| crystal | space group | theory | relative mass loss Δm/m0 for the first Te removal step [%] |
|---|---|---|---|
| CaGeTe2 | Pm | r2SCAN+rVV10 | 34.7 |